We ran DFT-LDA on ordered CdSe0.5Te0.5 in R-3m, no. 166 and found that its formation energy from the elements is -0.3 eV per atom. We ran r²SCAN+U on Sr3Co2O7 in P-1 and found that its formation energy from the elements is -2.0 eV per atom. We ran HSE06+D3 on ordered W0.5Mo0.5S2 in P-6m2, no. 187 and found that its formation energy from the elements is -0.9 eV per atom. When BaPb2NiO6 in P-31m, no. 162 is calculated with GGA-PBE, the formation energy from the elements is -1.3 eV per atom. When LiCdP in P63mc is calculated with r²SCAN, the formation energy from the elements is -0.5 eV per atom. When Cr3Si-type Nb3Sb is calculated with GGA-PBEsol, the formation energy from the elements is -0.3 eV per atom. When CrMnSb in F-43m is calculated with r²SCAN+rVV10, the formation energy from the elements is -0.1 eV per atom. We ran HSE on RbCu2TaTe4 in P2, no. 3 and found that its formation energy from the elements is -0.6 eV per atom.